DFT results

| Compound | Case | Theory | Formation energy at the VBM for charge state +2 [eV] | Formation energy at the VBM for charge state -1 [eV] | Formation energy at the VBM for charge state -2 [eV] |
|---|---|---|---|---|---|
| cubic perovskite strontium metasilicate | Sr monovacancy, growth conditions giving the lowest defect formation energy | r²SCAN with HSE06 band edges | 3.78 | 4.14 | 4.97 |